Computed values

[r2SCAN with HSE06 band edges] Al2Ge2O7 (C2/c), Mg on Al's site: zero-phonon line for electron capture in charge state 0 = 4.26 eV, reorganisation energy λ for electron capture by a centre of charge 0 = 1.17 eV, mean energy of the phonons coupled to electron capture by a center of charge 0 = 71 meV, lower limit on the Huang–Rhys factor for electron capture by a center of charge 0 = 16.5, configuration-coordinate crossing-point barrier for electron capture by the 0 charge state = 2.05 eV, vertical emission energy for radiative electron capture by the 0 state = 3.09 eV
[hybrid DFT (HSE06)] Li₂Mo₃S₄ (No. 2): theoretical smallest valence-to-conduction band separation at the same k-point = 2.29 eV, theoretical fundamental gap including spin–orbit effects = 2.11 eV
[r2SCAN+U] Li₄AgCu₃F₁₂ (No. 204): orbital-resolved DOS at E_F for Ag 4d (eV⁻¹ per Ag atom) = 2.39, orbital-resolved DOS at E_F for Cu 3d (eV⁻¹ per Cu atom) = 0.67, orbital-resolved DOS at E_F for F 2p (eV⁻¹ per F atom) = 0.43
[DFT (r2SCAN)] Rb₂AuAgTe₂ (No. 12), at the lattice parameters of Rb₂AuAgSe₂: average nearest-neighbor distance ⟨d_NN⟩ = 2.895 Å, Te-site bond length averaged over the 2 nearest neighbours = 2.625 Å